Calculated properties

PaPmSr₂S₆ [P2₁/c] / r2SCAN+rVV10 / conventional cell volume (Z = 2): 530.4 Å³
AlBN₂ [Pmma] / LDA / unit cell volume: 89.68 Å³ / number of atoms in the cell: 8 / volume per atom: 11.21 Å³
ZnNiPdHf [F4̄3m] / OFR2 / unit cell volume (Z = 4): 233.8 Å³
VTaO₅ [I4mm] / PBEsol / unit cell volume (Z = 2): 238.4 Å³ / volume per atom: 17.03 Å³
UNa₃O₄ [I4/mmm] / HSE06 / volume of the conventional unit cell (16 atoms): 214.3 Å³
TlIr₂Mn₄Te₂ [I4/mmm] / r²SCAN / volume of the conventional unit cell (18 atoms): 385.9 Å³
alpha-WNbLiO₆ / r²SCAN / cell volume V (Z = 2): 203.6 Å³ / volume per atom: 11.31 Å³
Nb2Ru3Cd [P4/mmm] / r²SCAN / unit cell volume (6 atoms): 96.78 Å³
Co₂TiSi [Fm3̄m] / MS1 / unit cell volume (Z = 4): 187.6 Å³ / volume per atom: 11.72 Å³
WLi₅O₅ [C2/m] / r2SCAN+U / cell volume (22 atoms): 210.3 Å³ / volume per atom: 9.560 Å³
titanium mononitride / LDA / volume of the unit cell (Z = 4): 72.73 Å³
CoCsO₂ [P2₁2₁2₁] / PBE+U / volume of the unit cell: 301.3 Å³ / number of atoms in the cell: 16
Co₁₆Nb₁₅TiGe₁₂Si₄ [I4̄3m] / revTPSS / unit-cell volume (96 atoms): 1425 Å³
LaPrMo4Si4C2 [I4/mmm] / PET-OMat-S (machine-learned potential) / conventional cell volume: 392.4 Å³ / number of atoms in the cell: 24
orthorhombic PdSn / PET-OMat-S (machine-learned potential) / volume of the unit cell: 159.3 Å³ / number of formula units Z: 4 / volume per atom: 19.91 Å³
Hg₂SSe [Pmn2₁] / Stillinger-Weber (force field) / conventional cell volume: 212.6 Å³ / number of formula units Z: 2 / volume per atom: 26.58 Å³
Ni₄SiP [Pnma] / r²SCAN / unit cell volume (Z = 4): 263.8 Å³ / volume per atom: 10.99 Å³
Ti₄ON₄ [Cm] / r²SCAN / cell volume V (Z = 2): 184.7 Å³
CrMg₃O₆ [R3] / LDA+U / volume of the unit cell (hexagonal axes, 30 atoms): 287.9 Å³ / volume per atom: 9.595 Å³
fluorite cadmium(II) fluoride [Fm3̄m] / BEEF-vdW / cell volume V: 168.0 Å³ / number of formula units Z: 4
MoSnSe₄ [P2/m] / rev-vdW-DF2 / conventional cell volume (Z = 1): 140.9 Å³ / volume per atom: 23.48 Å³
Sr₂AsBr [C2/m] / PBEsol / volume of the conventional unit cell: 255.4 Å³ / number of formula units Z: 2
Zn₂HgCd₂S₅ [Cm] / Stillinger-Weber (force field) / unit-cell volume: 455.3 Å³ / number of atoms in the cell: 20 / volume per atom: 22.76 Å³
ZnNiHf₂N [P4/nmm] / SevenNet-0 (machine-learned potential) / cell volume: 138.4 Å³ / number of atoms in the cell: 10
Sr4Sn5As6 [P3m1] / r2SCAN+rVV10 / cell volume: 429.9 Å³ / number of atoms in the cell: 15
BeMgP₂S₆ [P3̄1c] / HSE06+D3 / volume of the unit cell: 364.8 Å³ / number of atoms in the cell: 20 / volume per atom: 18.24 Å³
Sc2RhSi [Amm2] / r²SCAN / volume of the unit cell (Z = 2): 143.9 Å³
Ta₂HfV₂C₅ [Immm] / PET-OMAD-S (machine-learned potential) / volume of the unit cell: 207.0 Å³ / number of atoms in the cell: 20
FeInPb [Ima2] / PBEsol / volume of the conventional unit cell: 236.2 Å³ / number of formula units Z: 4
Ag₂TlTeBr₈ [P2/m] / r2SCAN+rVV10 / unit cell volume: 369.8 Å³ / number of atoms in the cell: 12
CuV₃ [Cmmm] / AM05 / unit cell volume: 100.1 Å³ / number of atoms in the cell: 8
MnSrTeO₆ [P312] / HSE06 / unit-cell volume: 120.6 Å³ / number of formula units Z: 1